DFT results

compound & space group & case & theory & remark & result \\
\hline
magnesium titanium chloride (Mg$_2$TiCl$_6$) & P$\bar{3}$1m & - & r²SCAN+U+rVV10 & - & magnetic moment 0.00 μ_B/atom \\
Ti4GeSi7 & P-1 & neutral Ge vacancy, Ge-rich & r2SCAN & - & defect formation enthalpy ΔH$_f$ 0.46 eV \\
cubic double perovskite BiNaRb2F6 & - & - & r2SCAN & - & incompressibility 39 GPa \\
niobium nickel silicide (Nb$_3$Ni$_2$Si) & Fd$\bar{3}$m & - & r2SCAN & - & temperature coefficient of resistivity at 300 K 0.36 % per K; electrical resistivity at 77 K 41 micro-ohm cm; 8 nm wire resistivity at 300 K along the best of three axes 270 micro-ohm cm; current-weighted average electron MFP ⟨ℓ⟩ at 300 K 1.3 nm; Drude relaxation time at 300 K 7.4 fs; Wiedemann–Franz estimate of κ$_e$ at T = 300 K 3.0 W/(m K) \\
Ti4TaPt5 & P4/mmm & - & r2SCAN & - & magnetic moment 0.00 μ_B/atom \\
C$_{20}$H$_{24}$BrNO$_3$ & P1 & - & HSE06 & - & calculated E$_{gap}$ 3.77 eV \\
La3Ru8B6 & Fmmm & - & r2SCAN & has imaginary modes; without LO-TO splitting & ω$_{max}$(Γ) 635 cm⁻¹ \\
GeO2 & Ima2 & - & r2SCAN & - & effective mass of holes in the a direction 6.6 m_0; hole effective mass along the c axis 7.8 m_0; b-axis hole mass m$_h$,b 18 m_0 \\
olivine-type calcium thiosilicate & - & - & r2SCAN & - & explicit (electron-phonon) part of the temperature derivative of the energy gap at 300 K -0.70 meV/K; electron-phonon zero-point renormalization of the band gap (fixed lattice) -257 meV; constant-volume vibrational band-gap renormalisation at 300 K -383 meV \\
AuGeAs & C2 & arsenic-site sulfur (SAs), under the most favorable growth conditions for the defect & r²SCAN with HSE06 band edges & - & formation energy with the Fermi level at midgap 0.51 eV \\
lanthanum zirconium scandium germanide (La$_2$ZrScGe$_2$) & Immm & at p = 2 GPa & vdW-DF2 & - & DOS within ~0.2 eV of E$_F$ 1.363 states/eV per atom \\
Cd2HgZn2Te5 & R3m & R3m order with 10% unlike pairs & Stillinger-Weber (force field) & - & energy relative to the R3m ordering with 20% unlike pairs 0.009 meV/atom \\
copper zinc fluoride (CuZnF$_4$) & I$\bar{4}$ & - & r2SCAN & - & E_above_hull 148 meV/atom; cohesive energy E$_c$ 3.54 eV per atom; theoretical density 3.90 g/cc \\
Ca3SiO & Imma & - & r²SCAN + SOC & The undoped crystal's own electrons and holes change the coefficient by 10 μV/K or more up to 10¹⁸ per cm³ at 600 K and up to 10¹⁹ at 900 K, and the second set's often at heavier doping and lower temperature too. Those values hang on the gap, and on giving electrons and holes the same relaxation time. r2SCAN usually makes a gap too narrow. HSE06 gives these bands a gap of 0.58 eV & intrinsic σ/τ at 300 K 0.0048 ×10¹⁸ per Ω m s; intrinsic σ/τ at 600 K 0.27 ×10¹⁸ per Ω m s; intrinsic σ/τ at 900 K 1.3 ×10¹⁸ per Ω m s \\
KLaS2 & R-3m & Ti substituting for La, 1 in 7 & r²SCAN+rVV10 & - & calculated electronic gap between occupied and empty levels 0.742 eV \\
LiAuAl2Se4 & I-42m & - & LDA (VWN) & - & calculated E$_{gap}$ 1.09 eV \\